First-principles data

Task: estimate the DFT-r2SCAN result for YAu$_6$Zn$_6$ (Immm, #71).
Answer: E$_{form}$ -0.40 eV/atom

Task: estimate the r2SCAN+rVV10 result for TbPaSe$_4$ (C2/m, #12).
Answer: average partial charge on terbium by Bader partitioning 1.87 e, average partial charge on protactinium by Bader partitioning 2.17 e and average partial charge on selenium by Bader partitioning -1.01 e

Q: What does r2SCAN+rVV10 give for C$_9$H$_{19}$Cl$_2$N$_3$O$_5$Pt (P-1, #2)?
A: The shortest Pt–Cl bond length is 2.32 Å.

Task: estimate the DFT-r2SCAN result for NiPdZnIn (F-43m, #216).
Answer: shortest Ni–In bond length 2.67 Å, shortest Ni–Zn bond length 2.67 Å and shortest Pd–Zn bond length 2.67 Å

Q: What does PBEsol+DMFT give for Cu3Au-type NbIr$_3$ (+2% strain applied along the [111] axis)?
A: The long-time d-shell moment in the paramagnet (maximum over sites) is 0.020 μ_B, the max. d-shell μ$_{inst}$ is 1.691 μ_B and the quasiparticle mass enhancement is 1.011.

Q: What does DFT-r2SCAN give for Y$_2$Mg$_3$Cu$_2$ (C2/m, #12)?
A: The interband part of Im ε(ω) at a photon energy of 0.5 eV is 101, the interband part of Im ε(ω) at a photon energy of 0.75 eV is 60, the interband part of Im ε(ω) at a photon energy of 1 eV is 36, the interband part of Im ε(ω) at a photon energy of 1.25 eV is 22, the interband part of Im ε(ω) at a photon energy of 1.5 eV is 15 and the interband part of Im ε(ω) at a photon energy of 2 eV is 11.

Task: estimate the DFT-r2SCAN result for BaCaTe2 (P4/mmm).
Answer: mean atomic volume 38.9 Å³/atom

Task: estimate the MS1 result for Mg$_2$MnGaN$_4$(110) surface (Pmn2$_1$, #31) (8.5 Å thick).
Answer: surface electron affinity χ 2.81 eV

Task: estimate the r2SCAN shifted to the HSE06 gap result for YSF (R-3m, #166).
Answer: static refractive index n(0) 2.10, high-frequency dielectric constant 4.42, refractive index at 589 nm 2.18, long-wavelength Δn 0.091, birefringence at 589 nm 0.100 and Abbe number (ν$_d$) 18

Q: What does r2SCAN, against HSE06's band edges give for a Na$_{\mathrm{Zn}}$ center in Cs$_8$Zn$_{11}$GeS$_{16}$ (P1, #1)?
A: The acceptor ionization energy ΔE$_A$ from the valence band edge is 1.22 eV and the energy separation between the deepest defect level and the nearest band edge is 1.22 eV.

Q: What does r2SCAN+rVV10 give for BaTe$_2$ (C2/m, #12) (remark: elastically unstable)?
A: The 44 component of the elastic stiffness tensor in Voigt notation is 17.8 GPa, the 55 component of the elastic stiffness tensor in Voigt notation is 4.5 GPa, the 66 component of the elastic stiffness tensor in Voigt notation is -19.0 GPa, the 15 component of the elastic stiffness tensor in Voigt notation is -2.1 GPa, the 25 component of the elastic stiffness tensor in Voigt notation is -2.1 GPa and the 35 component of the elastic stiffness tensor in Voigt notation is -7.7 GPa.

Task: estimate the r2SCAN+U result for SrFe$_2$(P$_2$O$_7$)$_2$ (P-1, #2) (evaluated at temperature T = 300 K).
Answer: median MFP of heat-carrying phonons 8.2 nm, median speed of heat-carrying phonons 2.8 km s⁻¹ and median relaxation time of heat-carrying phonons 3.0 ps